Calculated properties

Ga<sub>4</sub>TaNb<sub>3</sub>O<sub>16</sub> [C2]
functional: r2SCAN
volume of the unit cell: 511.1 Å³
number of formula units Z: 2
volume per atom: 10.65 Å³

ordered Ge<sub>0.5</sub>Si<sub>0.5</sub>O<sub>2</sub> [P2<sub>1</sub>]
functional: SevenNet-l3i5 (machine-learned potential)
cell volume: 186.4 Å³
number of atoms in the cell: 12
volume per atom: 15.53 Å³

Na<sub>4</sub>MgTe<sub>2</sub>Cl<sub>2</sub> [I4/mmm]
functional: SevenNet-l3i5 (machine-learned potential)
unit cell volume: 467.7 Å³
number of atoms in the cell: 18
volume per atom: 25.99 Å³

Rb<sub>2</sub>KAu<sub>3</sub>Bi<sub>2</sub> [R-3m]
functional: PBEsol
conventional cell volume (hexagonal axes, 24 atoms): 772.7 Å³

Rb2S3 [Cmc21]
functional: r2SCAN+rVV10
volume of the unit cell: 589.4 Å³
number of formula units Z: 4
volume per atom: 29.47 Å³

Li2CdSiTe4 [I-42m]
functional: PET-OMat-S (machine-learned potential)
conventional cell volume: 498.5 Å³
number of atoms in the cell: 16
volume per atom: 31.16 Å³

Al<sub>2</sub>PAs [R3m]
functional: PBE+D3(BJ)
unit cell volume (hexagonal axes): 258.2 Å³
number of formula units Z: 3

Sc<sub>4</sub>Ga<sub>2</sub>O [Fd-3m]
functional: r2SCAN
cell volume (112 atoms): 1933 Å³

LuAgCdTe3 [R3m]
functional: r2SCAN+rVV10
conventional cell volume (hexagonal axes): 572.0 Å³
number of formula units Z: 3

CdZn3O4 [R-3m]
functional: r2SCAN
cell volume (hexagonal axes): 254.1 Å³
number of formula units Z: 3

Na<sub>2</sub>Co<sub>5</sub>O<sub>10</sub> [P-1]
functional: r2SCAN+U+rVV10
cell volume V (17 atoms): 186.3 Å³

ZrMoSi6 [P4/mmm]
functional: PBEsol
volume of the unit cell: 115.9 Å³
number of formula units Z: 1
volume per atom: 14.49 Å³

talmessite (Ca<sub>2</sub>MgH<sub>4</sub>As<sub>2</sub>O<sub>10</sub>)
functional: MACE-MPA-0 (machine-learned potential)
unit cell volume: 208.6 Å³
number of atoms in the cell: 19

In<sub>2</sub>Zr<sub>6</sub>P<sub>3</sub>S<sub>6</sub> [R-3]
functional: r2SCAN
volume of the conventional unit cell (hexagonal axes): 1129 Å³
number of atoms in the cell: 51

BiRuO<sub>3</sub> [R3c]
functional: PBE
volume of the conventional unit cell (hexagonal axes): 369.4 Å³
number of atoms in the cell: 30

bcc lead
functional: LDA
cell volume V: 57.25 Å³
number of atoms in the cell: 2

NaTlF<sub>4</sub> [P3]
functional: r2SCAN
volume of the conventional unit cell (Z = 3): 214.6 Å³

Sn<sub>2</sub>Pb<sub>2</sub>S<sub>3</sub>Se [Cm]
functional: PET-OMat-S (machine-learned potential)
cell volume: 430.1 Å³
number of formula units Z: 2
volume per atom: 26.88 Å³

ordered MnNi<sub>2</sub>Si<sub>0.5</sub>Ge<sub>0.5</sub> [P4/mmm]
functional: SevenNet-0 (machine-learned potential)
unit cell volume (8 atoms): 93.63 Å³

Nb<sub>2</sub>ZrMoO<sub>8</sub> [Pmm2]
functional: MACE-MPA-0 (machine-learned potential)
unit cell volume (Z = 1): 133.3 Å³
volume per atom: 11.11 Å³

Tl<sub>2</sub>Co<sub>3</sub>F<sub>8</sub> [C2/m]
functional: r2SCAN+U+rVV10
unit cell volume: 419.6 Å³
number of formula units Z: 2

spinel trinickel tetrasulfide
functional: r2SCAN
unit cell volume (56 atoms): 836.1 Å³
volume per atom: 14.93 Å³

PtSi<sub>2</sub> [Cmce]
functional: r2SCAN
unit cell volume (Z = 8): 371.0 Å³

In<sub>2</sub>GaTe<sub>2</sub>Se [P-3m1]
functional: SevenNet-0 (machine-learned potential)
cell volume: 168.9 Å³
number of atoms in the cell: 6
volume per atom: 28.16 Å³

RhNi2Au2B2 [Pbam]
functional: PBE
cell volume: 173.5 Å³
number of formula units Z: 2

MgLiBi [F-43m]
functional: PBEsol
unit-cell volume: 272.1 Å³
number of atoms in the cell: 12

silica [Ima2]
functional: PBEsol
volume of the conventional unit cell (24 atoms): 433.3 Å³

BaCu<sub>3</sub>SbO<sub>5</sub> [C2/m]
functional: r2SCAN
conventional cell volume: 1194 Å³
number of formula units Z: 8
volume per atom: 14.92 Å³

Li<sub>2</sub>AuNiO<sub>4</sub> [I-4m2]
functional: MACE-MPA-0 (machine-learned potential)
cell volume V (Z = 2): 157.8 Å³

titanium orthosilicate [P321]
functional: rigid-ion Morse (force field)
volume of the conventional unit cell: 226.1 Å³
number of formula units Z: 2
volume per atom: 18.84 Å³

TiTa<sub>6</sub>Nb<sub>2</sub> [P-3m1]
functional: SCAN+rVV10
unit cell volume: 156.6 Å³
number of atoms in the cell: 9

LaCo<sub>2</sub>BGe [I4mm]
functional: r2SCAN
volume of the conventional unit cell (10 atoms): 152.7 Å³